Calculations on the AlAs(100) [F4̄3m]/Pb₂ZrTiO₆(110) [I4mm] [perovskite (100)] interface with r2SCAN+rVV10 with HSE06 band edges yield a valence offset (film less substrate) of 2.19 eV.

With r2SCAN+U, we obtain for Cr₅O₁₄Sr₅ [R3̄m] a resistivity times mean free path along worst axis of 162 ×10⁻¹⁶ Ω m² and a spin polarisation of current of 100 %.

Calculations on Ba7Ru4O15Br2 [R-3m] with r2SCAN meta-GGA yield an interband ε2 (3 eV) of 1.8 and an interband ε2 (5 eV) of 3.5.

Calculations on Mg3CuGa3 [C2/m] with r2SCAN meta-GGA yield a bulk modulus of 64 GPa.

Calculations on Co₄O₈Zn [C2/m] with r2SCAN+U yield a field gradient Vzz (Zn) of 2.56 ×10²¹ V/m², a field gradient's asymmetry (Zn) of 0.64, a quadrupole coupling size (Zn) of 7.56 MHz and a highest NQR line (Zn) of 2.12 MHz.

Calculations on Ir₂Pt₄Rh₃ [C2/m] with r2SCAN meta-GGA yield a reflectance (450 nm) of 75 %, a reflectance (550 nm) of 79 %, a reflectance (633 nm) of 79 % and a reflectance (650 nm) of 79 %.

Calculations on a film of PdSi(011) [Pnma] on LaZn(110) [Pm3̄m] with r2SCAN+rVV10 yield a work of separation of 2.64 J/m², a shortest distance across of 2.42 Å and a contact potential of 1.71 eV.

With r2SCAN meta-GGA, we obtain for Sc₄Se₂SiTe [P2/m] a field gradient Vzz (Si) of -0.39 ×10²¹ V/m², a field gradient's asymmetry (Si) of 0.05, a field gradient Vzz (Te) of 3.16 ×10²¹ V/m² and a field gradient's asymmetry (Te) of 0.50.

Calculations on MgS [R3m] with r2SCAN+SOC yield a valence spin splitting of 0.00 meV and a conduction spin splitting of 0.00 meV.

With r2SCAN+rVV10, we obtain for Fm-3m LaSe(100) on P-6m2 MoP(10-11) a work of separation of 2.42 J/m², a shortest distance across of 2.70 Å and a contact potential of -2.08 eV.

Calculations on Cl₆NbRb₂Tl [I4/m] with r2SCAN+rVV10 yield a computed least direct gap of 0.59 eV and a computed band gap with spin-orbit coupling of 0.56 eV.

Calculations on interstitial Ag in AgCu₂PS₄ [I4̄2m] with r2SCAN with HSE06 band edges (remark: further charges may be stable) yield a zero phonon line (hole capture at charge -1) of 1.79 eV, a relaxation energy (hole capture at charge -1) of 0.28 eV, a mean phonon energy (hole capture at charge -1) of 22 meV, a classical barrier to nonradiative capture (hole capture at charge -1) of 2.06 eV, an emission peak if radiative (hole capture at charge -1) of 1.51 eV and an emission width at 300 K (hole capture at charge -1) of 0.29 eV.

Calculations on GaPd₄Sn₃Y₂ [P4̄m2] with r2SCAN meta-GGA yield a lattice constant a of 4.383 Å and a lattice constant c of 10.82 Å.

With r2SCAN meta-GGA, we obtain for In6N3PAs2 [P31m] (at 2 GPa) a volume of 20.6 Å³ per atom.

With r2SCAN meta-GGA, we obtain for Au₄HfSc [P4/mmm] an energy of formation of -0.76 eV per atom.

Calculations on Al₂Au₄MgY [R3̄m] with r2SCAN meta-GGA yield a width of hyperbolic range of 0.00 eV and a mean interband ε2 from 800 to 2500 nm of 48.

Calculations on GeHfSe [P4/nmm] with PBEsol+SOC yield a plasma energy of 2.5 eV, a root mean square Fermi speed of 0.57 ×10⁶ m/s, a states of both spins at Fermi level of 0.13 per eV per atom, an electron phonon coupling lambda of 0.14, a transport electron phonon coupling of 0.15 and a phonon energy below which half of the transport coupling lies of 20 meV.

Calculations on the (101̄0) surface plane of Al₂CuRu₃ [P3̄m1] (3.6 Å film) with PET-OMat-S (machine-learned potential) yield a surface energy of 2.30 J/m².

Calculations on K₂Np₃O₁₄Se₂ [P1̄] with r2SCAN+U yield a volume of 17.0 Å³ per atom.

With r2SCAN+rVV10, we obtain for Ag₄BeCl₆ [Cc] an energy above hull of 23 meV/atom, a cohesive energy of 3.15 eV/atom and a density of 4.55 g/cm³.

With r2SCAN meta-GGA, we obtain for AsLiNa₂Se₄ [I4̄] a lowest optical phonon at the zone centre (negative if imaginary) of 39.03 cm⁻¹.

Calculations on Cu₄S₄Ti [I4̄2m] with r2SCAN meta-GGA yield an energy of formation of -0.74 eV per atom.

Calculations on AlPSi [R3m] with r2SCAN meta-GGA yield a density of 2.32 g/cm³, an energy above competing phases of 61 meV/atom and a cohesive energy of 4.32 eV/atom.

With HISS, we obtain for Ag₂CdSeSiTe₃ [Cm] (-3.6% biaxial strain in the (100) plane, other dimensions held) (remark: without LO-TO splitting) a top optical phonon of 432 cm⁻¹.